Simulation summary

MnPtNi2 (C2/m) by hybrid DFT (HSE06) (remark: another spin order may be lower) => net magnetic moment 6.20 μB/formula unit
Co2ZrWO8 (Amm2) by DFT (PBE) (remark: not the ground state) => net magnetic moment 7.99 μB per formula unit
LaCoPtSi2 (I-4m2) by DFT (r2SCAN) (remark: another spin order may be lower) => net moment 1.24 μB/formula unit
FePd4 (I4/m) by DFT (LDA) => net moment 4.42 μB/formula unit
Cr5Fe6AlO16 (Cm) by PBE+U (remark: another spin order may be lower) => net moment per formula unit 1.01 μB
AgPb15Te24 (P1) by r²SCAN+rVV10 => total magnetic moment 0.00 μB/formula unit
Ti3VW2Rh3Ga3 (Imm2) by DFT (r2SCAN) (remark: not the ground state) => magnetic moment per formula unit 6.48 μB
Ni3Al2Sb2 (R-3m) by DFT (PBEsol) => total magnetic moment per formula unit 0.00 Bohr magnetons
CuScS2 (P3m1) by DFT (r2SCAN) => magnetic moment per formula unit 0.00 μB
RbNaAl2SnSi (P4/nmm) by DFT (r2SCAN) => magnetic moment 0.00 μB per formula unit
RbNaCoMnSe3 (P21/c) by DFT (r2SCAN) (remark: the magnetic order is undecided) => total magnetic moment 2.00 μB per formula unit
Ag2CdO4 (Fd-3m) by DFT (r2SCAN) => total spin moment per formula unit 3.87 μB
Yb2GdIn3 (P-3m1) by mBEEF (remark: 4f moments left out; another spin order may be lower) => total spin moment 7.36 μB/formula unit
V4SeS3Te4 (Cm) by HSE06+D3(BJ) (remark: another spin order may be lower) => total moment μ_tot 5.19 μB per formula unit
CuB2C8N8 (C2/m) by rVV10 => total magnetic moment 1.00 μB/formula unit
Y2CoZn (P21/m) by DFT (r2SCAN) => total moment μ_tot 0.00 μB per formula unit
Na3Co7O14 (Cm) by r²SCAN+U+rVV10 => magnetic moment per formula unit 0.00 μB
Rb3Cu4F12 (I4mm) by DFT (r2SCAN) (remark: the magnetic order is undecided) => magnetic moment 5.00 μB/formula unit
InAl3As4 (P-43m) by r²SCANh => net magnetic moment 0.00 μB/formula unit
RbTaTeO6 (Imma) by DFT (r2SCAN) => total magnetic moment 0.00 μB/formula unit
KGeBr3 (R3c) by r²SCAN+rVV10 => total spin moment per formula unit 0.00 μB
FeI3 (R-3) by DFT (r2SCAN) (remark: other calculations of this phase find no net moment) => total magnetic moment 5.00 μB per formula unit
YZrNi2H6 (Amm2) by DFT (r2SCAN) => total moment μ_tot 0.00 μB per formula unit
V8C3O (P2) by DFT (r2SCAN) => net magnetic moment 0.00 μB/formula unit
Heusler MnCo2Sb (Fm-3m) by DFT (PBEsol) => total spin moment 5.92 μB/formula unit
NdTeCl (Pnma) by DFT (PBE) (remark: 4f moments left out) => magnetic moment 0.00 μB/formula unit
LaCo (I41/amd) by DFT (r2SCAN) => magnetic moment per formula unit 0.00 μB
Ba3TaF11 (Fmmm) by r²SCAN+rVV10 => magnetic moment 0.00 μB/formula unit
Cu3InO6 (R-3) by DFT (r2SCAN) => total spin moment per formula unit 0.00 μB
Mg7Mn (Fm-3m) by r²SCAN+rVV10 (remark: not the ground state) => total spin moment per formula unit 4.22 μB
FeVF6 (P2/c) by r²SCAN+rVV10 => net magnetic moment 0.00 μB/formula unit
MgAl2Se4 (R-3m) by optB86b-vdW => net magnetic moment 0.00 μB per formula unit